Cs2Mg(H2P2O7)2·2H2O (P-1, no. 2); r2SCAN; ⟨q_Bader⟩(Cs) 0.92 e; ⟨q_Bader⟩(Mg) 1.79 e; ⟨q_Bader⟩(H) 0.66 e; ⟨q_Bader⟩(P) 3.87 e; ⟨q_Bader⟩(O) -1.52 e
Sn3AsTe2 (C2/c, no. 15); r2SCAN+rVV10; E_f -0.2 eV atom⁻¹
CuZnW2O8 (P1), at 600 K; r2SCAN; size of cubic forces relative to harmonic forces in per cent for classical thermal motion 21; four-phonon share of heat-carrying phonon scattering in per cent 16; tunnelling contribution as a percentage of thermal conductivity 24
CuBeCr4S8 (F-43m, no. 216); r2SCAN; bare intraband plasma frequency ħω_p 1.20 eV; energy of the lowest plasmon mode 21.04 eV; solar absorptivity of the opaque material 70 %; T_vis of a 10 nm film 46 %; mean imaginary part of the interband dielectric function from 800 to 2500 nm 3.5
Ti6TaRh5 (P4/mmm), (110) surface; r2SCAN; electron work function 4.2 eV
Hf5Ge3(0001) (P63/mcm) deposited on AlB2(0001) (P6/mmm); r2SCAN+rVV10; work of interfacial separation 4.18 J/m²; minimum atom–atom distance between film and substrate 2.33 angstrom; interfacial contact potential -2.83 eV
Au4GaSnSb2 (I4/mmm, no. 139); r2SCAN; bare intraband plasma frequency ħω_p 8.27 eV; lowest principal unscreened plasma frequency 7.84 eV; energy of the lowest plasmon mode 10.15 eV; plasmonic quality factor −ε_1/ε_2 at 633 nm 0.94; solar absorptivity of the opaque material 17 %; T_vis of a 10 nm film 14 %
HfZr2N4 (Cmcm, no. 63), electron transport; r2SCAN + SOC (remark: The undoped crystal's own electrons and holes change the coefficient by 10 μV/K or more up to 10¹⁸ per cm³ at 300 K, up to 10¹⁹ at 600 K and up to 10²⁰ at 900 K, and the second set's often at heavier doping and lower temperature too. Those values hang on the gap, and on giving electrons and holes the same relaxation time. r2SCAN usually makes a gap too narrow. HSE06 gives these bands a gap of 0.71 eV); highest power factor normalised by the relaxation time at 300 K 5.0 ×10¹⁰ W/(m K² s); highest power factor normalised by the relaxation time at 600 K 13 ×10¹⁰ W/(m K² s); highest power factor normalised by the relaxation time at 900 K 22 ×10¹⁰ W/(m K² s)
Ga2GeSe (I-42d, no. 122); r2SCAN+rVV10; hole effective mass in the heaviest direction 0.57 m₀; splitting between the top two valence bands at the VBM 0.00 eV; minimum energy spacing between the highest and second-highest valence bands near the band edge 0.00 eV; magnitude of the exchange splitting of the valence band edge 0.00 eV
AcGaAlH (P3m1, no. 156); r2SCAN; calculated bandgap energy 0.2 eV
Cu2HgSiS3Se (Cm, no. 8); M11; calculated direct gap E_g,dir 5.826 eV
Ba3MgRuIrO9 (P-3m1, no. 164); r2SCAN; bulk-to-shear modulus ratio 1.98; P-wave velocity V_P 5.25 km/s; shear-wave speed c_s 2.88 km/s; average sound velocity 3.21 km/s; Debye characteristic temperature 400 K; κ_ph,min 1.1 W/m·K
Ba4MgSi2N6 (Fddd); r2SCAN shifted to the HSE06 gap; calculated absorption onset relative to the band gap 0.20 eV; direct absorption edge (α = 10 μm⁻¹) 3.32 eV; direct contribution to the absorption coefficient at 589 nm 0.00 per μm; theoretical maximum power conversion efficiency of a 0.5 μm thick solar cell from direct absorption 6.7 %
In2GaAl2P5 (I-4m2, no. 119); PET-MAD-S 1.6 (machine-learned potential); isotropic shear modulus μ (Hill approximation) 39.92 GPa; E_Hill 101.3 GPa; elastic stiffness c11 134.3 GPa; elastic stiffness c12 28.91 GPa; elastic stiffness c13 55.89 GPa; elastic stiffness c33 109.8 GPa
TiS5 (Cmcm, no. 63), atomically thin sheet, number of layers: 2; MACE-MPA-0+D3(BJ) (machine-learned potential); cleavage energy 0.4 J/m²
CaPb3Te4 (R-3m, no. 166), temperature: 300; r2SCAN+rVV10; κ_ph ∥ c (300 K, BTE, r2SCAN) 1.05 W/m·K